PBEsol run on orthorhombic Zn6Mg2Cs2As5P in Fmm2 finished: volume of the unit cell = 1473 Å³, number of formula units Z = 4, volume per atom = 23.01 Å³
PBE0+SOC run on trigonal CsGeO6I in P312 finished: volume of the unit cell (Z = 1) = 151.3 Å³, volume per atom = 16.82 Å³
PBEsol run on TaC in P63mc finished: volume of the conventional unit cell (Z = 6) = 165.1 Å³
r2SCAN+rVV10 run on tetragonal SnCsBr2Cl in P4/mmm finished: cell volume (Z = 1) = 184.1 Å³, volume per atom = 36.82 Å³